Ag5Au12Al2 in Immm; r2SCAN meta-GGA; reflectance (450 nm): 53 %; reflectance (550 nm): 81 %; reflectance (633 nm): 88 %; reflectance (650 nm): 89 %
RbNaGeO3 in Pna21; HSE06 hybrid DFT; theoretical band gap: 5.02 eV
SrPtIn2 in Cmcm; r2SCAN meta-GGA; wavelength (dip in reflectance): 550 nm; reflectance (dip in reflectance): 48 %
Ag3BO3 in R32; r2SCAN meta-GGA; mean Bader charge (Ag): 0.59 e; mean Bader charge (B): 2.40 e; mean Bader charge (O): -1.39 e
Ti4SnN2Se in P-6m2; r2SCAN meta-GGA; elastic constant (C11): 280 GPa; elastic constant (C12): 101 GPa; elastic constant (C13): 92.0 GPa; elastic constant (C33): 300 GPa; elastic constant (C44): 102 GPa
BaAg4In in F-43m; r2SCAN meta-GGA; interband ε2 (3 eV): 6.8; interband ε2 (5 eV): 2.9
TbMo6S8 in R-3; r2SCAN meta-GGA; reflectance (450 nm): 40 %; reflectance (550 nm): 46 %; reflectance (633 nm): 46 %; reflectance (650 nm): 45 %
AlN(000-1)–Mg2La interface; r2SCAN with HSE06 band edges (remark: this method failed its lab check); electron barrier: 1.79 eV; hole barrier: 3.81 eV